Computed values

Compound  Symmetry  Case  Theory  Remark  Result
amorphous Sb-Te (40 at.% Te, balance Sb)  -  -  r2SCAN+rVV10  a learned potential made the glass; this method failed its lab check; its conductivities tend to be low  Allen-Feldman thermal conductivity at 300 K 0.167 W/(m K); thermal diffusivity at 300 K 0.141 mm²/s
Tl$_{3}$CuNb$_{2}$Se$_{12}$  P2$_{1}$/c  -  rVV10  -  formation energy -0.4 eV per atom
CsSbSiS4  P21/m  -  r2SCAN+rVV10  -  electron mass (along a) 0.30 m_e; electron mass (along b) 0.68 m_e; electron mass (normal to the ab plane) 5.5 m_e
Mg$_{4}$Rh$_{2}$CoAu  R$\bar{3}$m  -  mBEEF  -  calculated band gap 0.0 eV
ScSb2O4Cl  P4/mmm  -  MGGAC  -  electron effective mass 0.29 electron masses
tetragonal SrWO$_{4}$  -  (101)-oriented surface, top layer Sr, then O, from the bulk band edges  HSE06  -  surface ionization energy 6.8 eV
HfSi3C4  P-4m2  -  GFN1-xTB (tight binding)  doubtful: the cell is unstable against strain in DFT  elastic constant C44 27.25 GPa; Poisson's ratio (Hill average) 0.354; longitudinal speed of sound in a polycrystal 6.793 km/s; transverse speed of sound in a polycrystal 3.226 km/s; elastic Debye temperature 465.6 K
Ce$_{2}$IrIn$_{8}$  P4/mmm  -  r2SCAN  -  absorption of a small sphere in water (400 to 700 nm) 17 μm²/μm³; absorption of a small sphere in water (700 to 1350 nm) 4.5 μm²/μm³
La2InF2  I4/mmm  -  r2SCAN  -  mean Bader charge (La) 1.69 e; mean Bader charge (In) -1.68 e; mean Bader charge (F) -0.85 e
Mn$_{2}$CoNi  Cmmm  -  PBEsol  -  formation energy 0.0 eV per atom
SrCF  C2/m  holes  HSE06+SOC  The holes are so heavy that they may hop rather than move in bands, which the calculation assumes  Seebeck coefficient at 300 K (doping 1e+18 per cm³) 809 μV/K; Seebeck coefficient at 300 K (doping 1e+19 per cm³) 610 μV/K; Seebeck coefficient at 300 K (doping 1e+20 per cm³) 412 μV/K; Seebeck coefficient at 300 K (doping 1e+21 per cm³) 216 μV/K
Nb$_{2}$CuSn  P4/mmm  -  r2SCAN  -  interband ε2 (3 eV) 16; interband ε2 (5 eV) 15
Pd$_{3}$Sn$_{2}$As  Cmc2$_{1}$  -  r2SCAN  -  permittivity at 633 nm (ε1) -3.7; permittivity at 633 nm (ε2) 21
amorphous Co$_{0.73}$Nb$_{0.14}$Fe$_{0.13}$  -  -  r2SCAN  a learned potential made the glass; this method failed its lab check  vibrational thermal conductivity at 300 K 0.91 W/(m K)
In2SeS  P3m1  holes  HSE06+SOC  -  Seebeck coefficient at 900 K (doping 1e+18 per cm³) 622 μV/K; Seebeck coefficient at 900 K (doping 1e+19 per cm³) 440 μV/K; Seebeck coefficient at 900 K (doping 1e+20 per cm³) 248 μV/K; Seebeck coefficient at 900 K (doping 1e+21 per cm³) 88 μV/K
In$_{0.125}$Ga$_{0.875}$As$_{0.25}$Sb$_{0.75}$/Al$_{0.75}$Ga$_{0.25}$As$_{0.0625}$Sb$_{0.9375}$ heterojunction grown on InAs(001)  -  -  HSE06+SOC  -  electron barrier from the first layer into the second 0.752 eV; hole barrier from the first layer into the second 0.276 eV; calculated first layer's gap 0.344 eV; calculated second layer's gap 1.37 eV
LaCu2Ge2  I4/mmm  (001) surface, ending in half a plane of La over Ge  r2SCAN  -  tensile surface stress averaged over directions 0.8 N/m
La$_{2}$CoO$_{5}$  P1  -  r2SCAN+U  -  elastic constant (C45) -2.4 GPa; elastic constant (C46) -0.3 GPa; elastic constant (C56) -0.2 GPa
BaCu$_{3}$Si$_{2}$  C2/m  -  r2SCAN  -  mean Bader basin volume (Ba) 25.7 Å³; mean Bader basin volume (Cu) 14.1 Å³; mean Bader basin volume (Si) 19.4 Å³
Sn$_{2}$MnSe$_{3}$S$_{3}$  Cm  +1.5% biaxial strain in the (001) plane, other dimensions held  PBEsol+DMFT  -  largest lasting moment of a d shell in the paramagnet 3.445 μB; largest instantaneous moment of a d shell 3.647 μB
Ba$_{2}$CuMn(P$_{2}$O$_{7}$)$_{2}$  P1  -  HSE06  -  calculated least direct gap 2.63 eV
MgVO(AsO4)  P212121  -  r2SCAN  -  elastic constant (C44) 53.3 GPa; elastic constant (C55) 42.5 GPa; elastic constant (C66) 34.1 GPa
Pd$_{3}$MgO$_{6}$  Cmmm  -  PET-OMat-S (machine-learned potential)  -  lowest optical phonon at the zone centre (negative if imaginary) 143.9 cm⁻¹; mean lattice thermal conductivity at 300 K 23.39 W/(m K); mean lattice thermal conductivity at 300 K with a single isotope of each element 24.23 W/(m K)
La2PdAg  P21/m  -  r2SCAN  -  width of hyperbolic range 0.00 eV; mean interband ε2 from 800 to 2500 nm 31
La2ScAl  P21/m  -  r2SCAN  -  states at the Fermi level per eV per atom of its element (La 5d) 1.00; states at the Fermi level per eV per atom of its element (La 4f) 0.13; states at the Fermi level per eV per atom of its element (Sc 3d) 1.32; states at the Fermi level per eV per atom of its element (Al 3p) 0.45
H6AsNO4  I-42d  -  TASK  -  calculated widest gap near the Fermi level 6.560 eV; calculated gap between filled and empty levels 6.560 eV
amorphous LaAlO3  -  Al vacancy, mean over sites  HSE06  this method missed its lab check; a learned potential made the glass; only 3 of 6 sites gave a value  vertical level above valence band (charge -3 to -2) 0.31 eV; vertical level below conduction band (charge -3 to -2) 4.95 eV
SrNiReO6  C2, monoclinic  -  r2SCAN+U  -  effective density of valence states at 300 K 3.8e+20 per cm³; distance to the next valence band of its spin 0.51 eV; distance to the valence top of the other spin 0.33 eV
Li$_{2}$EuScF$_{8}$  I$\bar{4}$  -  r2SCAN  -  energy above hull 7 meV/atom; cohesive energy 5.17 eV/atom; density 4.40 g/cm³
ordered PdGe$_{0.5}$Si$_{0.5}$  Pmc2$_{1}$  -  MACE-MPA-0 (machine-learned potential)  without LO-TO splitting  highest zone-center phonon 298 cm⁻¹
HfTiCu$_{4}$Al$_{2}$  P4/mmm  -  r2SCAN  -  electrons per atom (filled shells, Hf 5d) 3.5; band centre from the Fermi level (filled shells, Hf 5d) -3.10 eV; electrons per atom (filled shells, Ti 3d) 3.1; band centre from the Fermi level (filled shells, Ti 3d) -2.38 eV; electrons per atom (filled shells, Cu 3d) 9.7; band centre from the Fermi level (filled shells, Cu 3d) -4.03 eV
BaPtCl$_{6}$  R$\bar{3}$m  -  r2SCAN+SOC  -  valence spin splitting 0.00 meV; valence spin splitting coefficient α 0.00 eV Å; conduction spin splitting 0.00 meV; conduction spin splitting coefficient α 0.00 eV Å